First-principles data

| formula | symmetry | theory | result |
|---|---|---|---|
| Ca2P3Rh7Sc | I-4m2, no. 119 | r²SCAN | imaginary dielectric function ε2 (interband only) at 0.5 eV 82; imaginary dielectric function ε2 (interband only) at 0.75 eV 55; imaginary dielectric function ε2 (interband only) at 1 eV 35; imaginary dielectric function ε2 (interband only) at 1.25 eV 31; imaginary dielectric function ε2 (interband only) at 1.5 eV 24; imaginary dielectric function ε2 (interband only) at 2 eV 19 |
| CaPt2Ga2 | P4/nmm | r²SCAN | imaginary dielectric function ε2 (interband only) at 3 eV 6.9; imaginary dielectric function ε2 (interband only) at 5 eV 6.2 |
| Cu3Pt2 | R-3m, no. 166 | r²SCAN | imaginary dielectric function ε2 (interband only) at 3 eV 10; imaginary dielectric function ε2 (interband only) at 5 eV 5.0 |
| Y6Sb3As2Se | C2/m | r2SCAN+rVV10 | imaginary dielectric function ε2 (interband only) at 0.5 eV 0.59; imaginary dielectric function ε2 (interband only) at 0.75 eV 0.28; imaginary dielectric function ε2 (interband only) at 1 eV 1.2; imaginary dielectric function ε2 (interband only) at 1.25 eV 5.3; imaginary dielectric function ε2 (interband only) at 1.5 eV 7.7; imaginary dielectric function ε2 (interband only) at 2 eV 9.9 |
| As2BiSc4 | Cmcm, no. 63 | r²SCAN | imaginary dielectric function ε2 (interband only) at 3 eV 13; imaginary dielectric function ε2 (interband only) at 5 eV 8.1 |
| AgAl2Cu2 | P4/mbm, no. 127 | r²SCAN | imaginary dielectric function ε2 (interband only) at 3 eV 11; imaginary dielectric function ε2 (interband only) at 5 eV 4.2 |
| HfPt6Sn | P4/mmm | r²SCAN | imaginary dielectric function ε2 (interband only) at 3 eV 21; imaginary dielectric function ε2 (interband only) at 5 eV 10 |
| Ag3MgSc2 | P-3m1, no. 164 | r²SCAN | imaginary dielectric function ε2 (interband only) at 0.5 eV 95; imaginary dielectric function ε2 (interband only) at 0.75 eV 31; imaginary dielectric function ε2 (interband only) at 1 eV 16; imaginary dielectric function ε2 (interband only) at 1.25 eV 11; imaginary dielectric function ε2 (interband only) at 1.5 eV 9.4; imaginary dielectric function ε2 (interband only) at 2 eV 7.9 |
| Al2Au3Ba | Cmcm, no. 63 | r²SCAN | imaginary dielectric function ε2 (interband only) at 3 eV 12; imaginary dielectric function ε2 (interband only) at 5 eV 5.7 |
| perovskite H3LiNi | - | r²SCAN | imaginary dielectric function ε2 (interband only) at 0.5 eV 5.5; imaginary dielectric function ε2 (interband only) at 0.75 eV 6.0; imaginary dielectric function ε2 (interband only) at 1 eV 6.7; imaginary dielectric function ε2 (interband only) at 1.25 eV 8.1; imaginary dielectric function ε2 (interband only) at 1.5 eV 11; imaginary dielectric function ε2 (interband only) at 2 eV 13 |
| Ag4Mg2Sr3 | C2/m, no. 12 | r²SCAN | imaginary dielectric function ε2 (interband only) at 3 eV 2.7; imaginary dielectric function ε2 (interband only) at 5 eV 2.8 |
| C3Nb5Sc | C2/m, no. 12 | r²SCAN | imaginary dielectric function ε2 (interband only) at 0.5 eV 74; imaginary dielectric function ε2 (interband only) at 0.75 eV 41; imaginary dielectric function ε2 (interband only) at 1 eV 30; imaginary dielectric function ε2 (interband only) at 1.25 eV 25; imaginary dielectric function ε2 (interband only) at 1.5 eV 22; imaginary dielectric function ε2 (interband only) at 2 eV 19 |
| Sr2Mg6Zn | C2/m | r²SCAN | imaginary dielectric function ε2 (interband only) at 0.5 eV 115; imaginary dielectric function ε2 (interband only) at 0.75 eV 75; imaginary dielectric function ε2 (interband only) at 1 eV 40; imaginary dielectric function ε2 (interband only) at 1.25 eV 27; imaginary dielectric function ε2 (interband only) at 1.5 eV 19; imaginary dielectric function ε2 (interband only) at 2 eV 10 |
| BaPdGaSn | R3m | r²SCAN | imaginary dielectric function ε2 (interband only) at 3 eV 9.8; imaginary dielectric function ε2 (interband only) at 5 eV 5.3 |
| AgBi2In3 | Cmcm, no. 63 | r2SCAN+rVV10 | imaginary dielectric function ε2 (interband only) at 0.5 eV 87; imaginary dielectric function ε2 (interband only) at 0.75 eV 73; imaginary dielectric function ε2 (interband only) at 1 eV 65; imaginary dielectric function ε2 (interband only) at 1.25 eV 60; imaginary dielectric function ε2 (interband only) at 1.5 eV 54; imaginary dielectric function ε2 (interband only) at 2 eV 35 |
| Au4BaBi4 | P4_2/nmc, no. 137 | r2SCAN+rVV10 | imaginary dielectric function ε2 (interband only) at 3 eV 15; imaginary dielectric function ε2 (interband only) at 5 eV 5.1 |
| Al11CaPd | C2/m, no. 12 | r²SCAN | imaginary dielectric function ε2 (interband only) at 0.5 eV 177; imaginary dielectric function ε2 (interband only) at 0.75 eV 105; imaginary dielectric function ε2 (interband only) at 1 eV 72; imaginary dielectric function ε2 (interband only) at 1.25 eV 57; imaginary dielectric function ε2 (interband only) at 1.5 eV 44; imaginary dielectric function ε2 (interband only) at 2 eV 29 |
| ScMg2TiCu4 | P4/mmm | r²SCAN | imaginary dielectric function ε2 (interband only) at 3 eV 11; imaginary dielectric function ε2 (interband only) at 5 eV 9.2 |
| Mn3NSn antiperovskite | - | r²SCAN | imaginary dielectric function ε2 (interband only) at 3 eV 12; imaginary dielectric function ε2 (interband only) at 5 eV 6.7 |
| Ga2LaPd2Y | P-3m1, no. 164 | r²SCAN | imaginary dielectric function ε2 (interband only) at 0.5 eV 70; imaginary dielectric function ε2 (interband only) at 0.75 eV 42; imaginary dielectric function ε2 (interband only) at 1 eV 34; imaginary dielectric function ε2 (interband only) at 1.25 eV 25; imaginary dielectric function ε2 (interband only) at 1.5 eV 15; imaginary dielectric function ε2 (interband only) at 2 eV 9.2 |
| MoVW6 | Cmmm, no. 65 | r²SCAN | imaginary dielectric function ε2 (interband only) at 0.5 eV 24; imaginary dielectric function ε2 (interband only) at 0.75 eV 25; imaginary dielectric function ε2 (interband only) at 1 eV 31; imaginary dielectric function ε2 (interband only) at 1.25 eV 34; imaginary dielectric function ε2 (interband only) at 1.5 eV 32; imaginary dielectric function ε2 (interband only) at 2 eV 24 |
| Ag3Mg2 | I4/mmm, no. 139 | r²SCAN | imaginary dielectric function ε2 (interband only) at 0.5 eV 71; imaginary dielectric function ε2 (interband only) at 0.75 eV 32; imaginary dielectric function ε2 (interband only) at 1 eV 13; imaginary dielectric function ε2 (interband only) at 1.25 eV 7.2; imaginary dielectric function ε2 (interband only) at 1.5 eV 5.3; imaginary dielectric function ε2 (interband only) at 2 eV 6.7 |
| Fe2GeSiY | I4mm, no. 107 | r²SCAN | imaginary dielectric function ε2 (interband only) at 0.5 eV 37; imaginary dielectric function ε2 (interband only) at 0.75 eV 32; imaginary dielectric function ε2 (interband only) at 1 eV 27; imaginary dielectric function ε2 (interband only) at 1.25 eV 23; imaginary dielectric function ε2 (interband only) at 1.5 eV 21; imaginary dielectric function ε2 (interband only) at 2 eV 16 |
| Ba3LaO4 | C2/m, no. 12 | r²SCAN | imaginary dielectric function ε2 (interband only) at 3 eV 0.26; imaginary dielectric function ε2 (interband only) at 5 eV 1.5 |